{"compound": "Ba2UCuO6", "space_group": "I4/mmm", "method": "PBEsol", "cell volume [Å³]": 290.8, "number of atoms in the cell": 20}
{"compound": "CaMg30FeO32", "space_group": "P4/mmm", "method": "r2SCAN+U", "cell volume [Å³]": 606.7, "number of formula units Z": 1}